Calculated properties

When Ni2 Sn2 Sr1 (Fddd) is calculated with r²SCAN, the plasma frequency is 3.36 eV, the rms Fermi velocity is 4.03 ×10⁵ m/s, the resistivity times mean free path is 18.4 ×10⁻¹⁶ Ω m², the lowest plasma frequency is 3.11 eV, the highest plasma frequency is 3.63 eV and the resistivity times mean free path along best axis is 15.5 ×10⁻¹⁶ Ω m².